First-principles data

Compound; Space group; Method; Remark; Result
TaNbNi; P4/nmm; optPBE-vdW; -; volume of the conventional unit cell (Z = 2) 94.93 Å³
Au2CuSn; Fm-3m; r2SCAN+rVV10; -; "cell volume V 280.3 Å³; number of formula units Z 4"
Cd4ZnSe2Te3; R3m; LDA; -; cell volume (hexagonal axes, 30 atoms) 897.1 Å³
Ba3 S8 V2; R-3m, No. 166; HSEsol; -; unit cell volume (hexagonal axes, Z = 3) 977.0 Å³
C2 Ge1 Si2 Sn1; I-4m2, No. 119; MACE-MPA-0 (machine-learned potential); doubtful: it relaxed to a cell whose proportions differ from the given one's by over 8%; "conventional cell volume 189.2 Å³; number of formula units Z 2"
Cu2 Mg6 Pd1; P-3m1, No. 164; r2SCAN+SOC; -; "cell volume 156.6 Å³; number of atoms in the cell 9; volume per atom 17.40 Å³"
O3 Sn1 Sr1; Cmcm, No. 63; HSE06; -; unit cell volume (20 atoms) 263.7 Å³
Ti4CAs; I-4m2; SevenNet-l3i5 (machine-learned potential); -; unit cell volume (12 atoms) 190.1 Å³
Al2 Ga1 In2 N5; R3m, No. 160; PET-OMat-S (machine-learned potential); -; "cell volume V (hexagonal axes) 388.5 Å³; number of formula units Z 3"
O1 Sr1; Pm-3m, No. 221; LDA; -; "conventional cell volume 28.12 Å³; number of formula units Z 1"
Ga2 S4 Sb1; I4/m, No. 87; HSE06; -; "unit-cell volume 340.2 Å³; number of atoms in the cell 14; volume per atom 24.30 Å³"
As3 Cd4 Cs1; P4/mmm, No. 123; r2SCAN+rVV10; -; "unit-cell volume 218.2 Å³; number of formula units Z 1"